DFT results

Task: estimate the r²SCAN+U result for Fe(SO4)F in C2/c (remark: without LO-TO splitting).
Answer: top optical phonon 1188 cm-1

Q: What does r²SCAN give for CuMgIn4S8 in R3m?
A: The magnetisation is 0.039 T and the spin polarisation at Fermi level is -92 %.

Task: estimate the r²SCAN result for SmCdGa in P-62m.
Answer: mean interband ε2 from 800 to 2500 nm 34

Q: What does r²SCAN give for Mg3Al in Imm2?
A: The reflectance (450 nm) is 89 %, the reflectance (550 nm) is 88 %, the reflectance (633 nm) is 88 % and the reflectance (650 nm) is 88 %.